{"compound": "Mg₃S₂", "space_group": "R32, #155", "method": "PBE", "unit cell volume (hexagonal axes) [Å³]": 317.9, "number of formula units Z": 3, "volume per atom [Å³]": 21.19}
{"compound": "BiTe₂", "space_group": "C2/m, #12", "method": "r2SCAN+rVV10", "unit cell volume [Å³]": 842.6, "number of atoms in the cell": 24}